1. α-Li5AlO4: r²SCAN formation enthalpy -2.40 eV per atom
2. Y2Ga3Al3 (space group Pmmm): r²SCAN 4d orbital population per Y atom (occupied states) 2.6, occupied Y 4d band centre relative to EF -2.60 eV, 4s orbital population per Ga atom (occupied states) 1.1, occupied Ga 4s band centre relative to EF -6.37 eV, 4p orbital population per Ga atom (occupied states) 2.0, occupied Ga 4p band centre relative to EF -3.19 eV
3. ScPt2In (space group #225), (110) face: r²SCAN γ_surf 1.15 J/m2
4. C6H5IN2 (space group #2): r2SCAN+D4 atomic volume 13.4 Å^3/atom